Simulation summary

Task: estimate the PET-OMAD-S (machine-learned potential) result for PbCdSSe (P2/m) (remark: without LO-TO splitting).
Answer: highest optical phonon frequency at Γ 229 cm-1